Li2PaSnCl8 (P-1) by HSE06 => theoretical E<sub>gap</sub> 3.30 eV
TbOs2Si2 (I4/mmm) by r2SCAN (remark: 4f levels left out) => theoretical E<sub>gap</sub> 0.00 eV
TlMgO<sub>6</sub>Br (P312), at the lattice parameters of MgTlO<sub>6</sub>I by revTPSS => theoretical E<sub>gap</sub> 0.00 eV
Ga<sub>3</sub>LaO<sub>6</sub> (Pc) by DSH => theoretical E<sub>gap</sub> 4.96 eV
PtBa<sub>3</sub> (Cmcm) by r²SCAN+rVV10 => theoretical E<sub>gap</sub> 0.00 eV
Ga4CaBaO8 (Imm2), P = 5 GPa by HISS => theoretical E<sub>gap</sub> 6.02 eV
Li4PtO4 (I4/m) by r2SCAN => theoretical E<sub>gap</sub> 0.00 eV
Pt<sub>2</sub>HfSe<sub>6</sub> (C2/m) by HSE06 => theoretical E<sub>gap</sub> 1.06 eV
Al<sub>4</sub>ZnY (Cmcm) by r2SCAN => theoretical E<sub>gap</sub> 0.00 eV
NiPt3Se8 (R-3m) by HSE06 => theoretical E<sub>gap</sub> 0.00 eV
HgZn4S2Te3 (R3m) by PBEsol => theoretical E<sub>gap</sub> 0.00 eV
K<sub>2</sub>SCl<sub>6</sub> (Fm-3m) by WC => theoretical E<sub>gap</sub> 2.01 eV
Mg<sub>5</sub>SeTe<sub>4</sub> (I-4m2) by WC => theoretical E<sub>gap</sub> 2.10 eV
SnLi<sub>2</sub>SiS<sub>4</sub> (I-42m) by r²SCANh => theoretical E<sub>gap</sub> 2.67 eV
CsZnNpS3 (Cmcm) by HSE06 => theoretical E<sub>gap</sub> 1.71 eV
AlIn<sub>5</sub>Nb (P2/m) by r2SCAN => theoretical E<sub>gap</sub> 0.00 eV